DFT results

Formula & Space group & Theory & Result \\
\hline
C$_{26}$H$_{40}$O$_2$ & P$\bar{1}$ & r²SCAN+rVV10 & avg. Bader vol. (C) 8.9 Å³; avg. Bader vol. (H) 6.7 Å³; avg. Bader vol. (O) 13.8 Å³ \\
Al$_3$C$_3$Y & P6$_3$/mmc & r²SCAN & avg. Bader vol. (Y) 12.9 Å³; avg. Bader vol. (Al) 4.5 Å³; avg. Bader vol. (C) 20.3 Å³ \\
Zr3TiIn & Cmcm & r²SCAN & avg. Bader vol. (Zr) 21.1 Å³; avg. Bader vol. (Ti) 16.8 Å³; avg. Bader vol. (In) 28.2 Å³ \\
P$_2$RbSe$_7$Zr & C2 & r²SCAN+rVV10 & avg. Bader vol. (Rb) 30.7 Å³; avg. Bader vol. (Zr) 14.4 Å³; avg. Bader vol. (P) 15.4 Å³; avg. Bader vol. (Se) 34.1 Å³ \\
Ca3BiRu4O14 & R-3m & r²SCAN & avg. Bader vol. (Ca) 11.5 Å³; avg. Bader vol. (Bi) 15.3 Å³; avg. Bader vol. (Ru) 10.2 Å³; avg. Bader vol. (O) 12.4 Å³ \\
PSb$_2$Sc$_6$ & P$\bar{6}$2m & r²SCAN & avg. Bader vol. (Sc) 14.3 Å³; avg. Bader vol. (Sb) 38.6 Å³; avg. Bader vol. (P) 30.7 Å³ \\
Au$_2$BaO$_2$ & I4$_1$/amd & r²SCAN & avg. Bader vol. (Ba) 24.4 Å³; avg. Bader vol. (Au) 22.8 Å³; avg. Bader vol. (O) 12.9 Å³ \\
Cu$_2$GeSeTe$_2$ & Cmc2$_1$ & r²SCAN+rVV10 & avg. Bader vol. (Cu) 16.2 Å³; avg. Bader vol. (Ge) 19.5 Å³; avg. Bader vol. (Te) 34.0 Å³; avg. Bader vol. (Se) 27.8 Å³ \\
Ru$_2$Sc$_4$Sn$_5$ & P2/m & r²SCAN & avg. Bader vol. (Sc) 11.6 Å³; avg. Bader vol. (Ru) 23.1 Å³; avg. Bader vol. (Sn) 28.4 Å³ \\
Tl(HF)2(AsF6) & C2/m & r²SCAN & avg. Bader vol. (Tl) 31.2 Å³; avg. Bader vol. (As) 5.0 Å³; avg. Bader vol. (H) 1.1 Å³; avg. Bader vol. (F) 15.7 Å³ \\
Bi$_2$CaO$_6$Pd & R3 & r²SCAN & avg. Bader vol. (Ca) 11.0 Å³; avg. Bader vol. (Bi) 19.2 Å³; avg. Bader vol. (Pd) 11.2 Å³; avg. Bader vol. (O) 13.3 Å³ \\
As$_4$Rb$_4$Sr$_2$Ti & Cc & r²SCAN+rVV10 & avg. Bader vol. (Rb) 30.1 Å³; avg. Bader vol. (Sr) 22.3 Å³; avg. Bader vol. (Ti) 12.1 Å³; avg. Bader vol. (As) 46.4 Å³ \\